Calculated properties

Formula & Space group & Method & e-ph resistivity at 300 K (I ∥ ab) [micro-ohm cm] & 300 K lattice-scattering resistivity along c [micro-ohm cm] & Electron-phonon coupling constant λ & Mean free path l_e of conduction electrons at 300 K [nm] \\
\hline
Y4CNO2 & I4/mmm & r²SCAN & 21.26 & 22.04 & 0.320 & 10.47 \\